{"formula": "Cu4Ga3AlSe8", "sg": "P1", "case": "P substituting for Se (site 4 of 8), 1 in 16", "xc": "LDA", "remark": "doubtful: it includes the strain energy of another functional's geometry", "substitution energy [eV]": 0.9}
{"formula": "Bi2GdTh", "sg": "#166", "xc": "r²SCAN", "net magnetic moment [μB per atom]": 0.0}
{"formula": "Pd2Pt3", "sg": "#139", "case": "(107) slab", "xc": "r²SCAN", "surface energy [J/m²]": 1.8}
{"formula": "B2CrGaO6", "sg": "#148", "case": "uniaxial ε_[0001] = +2.25%, ε⊥ = 0", "xc": "GGA-PBEsol", "largest spin moment on one atom [μB]": 2.816, "magnetocrystalline anisotropy (positive for an easy axis) [meV/atom]": -0.009, "magnetocrystalline anisotropy per volume (positive for an easy axis) [MJ/m³]": -0.168, "orbital moment of the most magnetic element [μB]": -0.032, "energy relative to the unstrained cell [meV/atom]": 3.192, "uniaxial stress, positive in tension [GPa]": 5.691}
{"formula": "C13H14CdCl2N2", "sg": "#13", "xc": "r2SCAN+rVV10", "energy above hull [meV/atom]": 133, "cohesive energy [eV/atom]": 4.78, "density [g/cm³]": 1.98}
{"formula": "AlMg3", "sg": "#221", "xc": "r²SCAN", "mean Bader charge (Mg) [e]": 1.23, "mean Bader charge (Al) [e]": -3.68}
{"formula": "V4FeAl2O", "sg": "P-3m1", "xc": "GGA-PBEsol", "formation energy [eV per atom]": -0.6}
{"formula": "PPrS4", "sg": "#142", "case": "at 300 kelvin", "xc": "r²SCAN", "cubic forces at classical thermal displacements percent of harmonic": 17, "four phonon percent of heat carrying phonons scattering": 7, "tunnelling percent of conductivity": 11}
{"formula": "Ga4InP3Sb2", "sg": "#160", "case": "biaxially strained by +3% in the (0001) plane", "xc": "r²SCAN", "theoretical band gap [eV]": 0.0}
{"formula": "LaAuO3", "sg": "Pbcm", "case": "at 600 K", "xc": "r²SCAN", "median free path (heat carriers) [nm]": 33, "median speed (heat carriers) [km/s]": 2.3, "median lifetime (heat carriers) [ps]": 11}
{"formula": "Mn2BiSb", "sg": "Pnma", "xc": "r²SCAN", "volume [Å³ per atom]": 23}
{"formula": "NbPdRu", "sg": "#63", "xc": "r²SCAN", "states at the Fermi level per eV per atom of its element (Nb 4d)": 0.51, "states at the Fermi level per eV per atom of its element (Ru 4d)": 0.85, "states at the Fermi level per eV per atom of its element (Pd 4d)": 0.51}
{"formula": "VGe", "sg": "P213", "case": "(110) surface", "xc": "r²SCAN", "surface energy [J/m²]": 1.7}
{"formula": "InNi2Zr2", "sg": "#65", "xc": "r²SCAN", "unscreened plasma energy of free electrons [eV]": 4.35, "least unscreened plasma energy over polarisations [eV]": 2.98, "lowest plasmon [eV]": 14.32, "sunlight absorbed by an opaque piece [%]": 43, "daylight through a 10 nm film [%]": 22, "width of hyperbolic range [eV]": 0.00}
{"formula": "AuGeNaTe3", "sg": "#11", "xc": "r2SCAN+rVV10", "volume [Å³ per atom]": 29}
{"formula": "AgAu6Cr", "sg": "#123", "xc": "r²SCAN", "net magnetic moment [μB per atom]": 0.6}
{"formula": "Mg3Te4Zn", "sg": "#215", "xc": "strained cells' levels (r2SCAN, without spin-orbit coupling)", "electrons' deformation potential [eV]": 2.4}
{"formula": "Ti2NbPd", "sg": "P4/mmm", "xc": "r²SCAN", "field gradient Vzz (Ti) [×10²¹ V/m²]": 1.50, "field gradient's asymmetry (Ti)": 0.00, "quadrupole coupling size (Ti) [MHz]": 8.97, "highest NQR line (Ti) [MHz]": 1.92, "field gradient Vzz (Nb) [×10²¹ V/m²]": 8.43, "field gradient's asymmetry (Nb)": 0.00}
{"formula": "C2Ge6PbSi7", "sg": "#44", "xc": "r²SCAN", "volume [Å³ per atom]": 19}
{"formula": "HoMoC2", "sg": "Pnma", "xc": "r²SCAN", "volume [Å³ per atom]": 13}
{"formula": "InSiSrZn2", "sg": "#5", "xc": "OFR2", "density of states within about 0.4 eV of the Fermi level [states/eV per atom]": 0.229}
{"formula": "Al2Fe2HfIr2Ti", "sg": "#115", "xc": "r²SCAN", "bulk modulus [GPa]": 222}
{"formula": "Cd3S2Te", "sg": "#8", "case": "biaxially strained by +4.5% in the (001) plane", "xc": "Stillinger-Weber (force field)", "volume [Å³ per atom]": 29}
{"formula": "Ti5Co2", "sg": "C2/c", "case": "+1% uniaxial strain along [010]", "xc": "PET-OMat-S (machine-learned potential)", "volume [Å³ per atom]": 15}
{"formula": "HfPt", "sg": "#129", "xc": "r²SCAN", "density [g/cm³]": 16.42, "mean distance to the nearest neighbour [Å]": 2.720, "lattice constant a [Å]": 3.564, "lattice constant c [Å]": 5.946, "mean distance from the Pt site to its 14 nearest neighbours [Å]": 3.110}
{"formula": "SiTaTi", "sg": "#70", "xc": "r²SCAN", "density [g/cm³]": 9.02, "energy above competing phases [meV/atom]": -2, "cohesive energy [eV/atom]": 6.45, "states at Fermi level [per eV per atom]": 0.66}
{"formula": "CaF4Sr", "sg": "#141", "xc": "r²SCAN", "electron Frohlich coupling": 3.79, "electron polaron binding [meV]": 211, "electron polaron mass [m_e]": 1.3, "mean longitudinal polar phonon [meV]": 53}
{"formula": "Zn8TeSe7", "sg": "F-43m", "case": "Se on Zn's site, site 16e at 0.13 0.13 0.13, in the growth that favours it most", "xc": "r2SCAN with HSE06 band edges", "formation energy with Fermi level in mid gap [eV]": 2.59}
{"formula": "Au2InSn", "sg": "Pmmn", "xc": "r²SCAN", "formation energy [eV per atom]": -0.2}
{"formula": "In2P4SnZn", "sg": "#121", "case": "substitutional Al impurity at the Sn site", "xc": "r2SCAN with HSE06 band edges", "transition level above valence band (0/-1) [eV]": 0.03, "transition level below conduction band (0/-1) [eV]": 1.42}
{"formula": "cubic rubidium tetrahydridoborate", "sg": "#216", "xc": "r²SCAN", "elastic constant C33 [GPa]": 34.2, "elastic constant C44 [GPa]": 5.8, "elastic constant C66 [GPa]": 5.8}
{"formula": "In4O8Si", "sg": "#12", "xc": "HSE06", "lowest optical phonon at the zone centre (negative if imaginary) [cm⁻¹]": -288.8}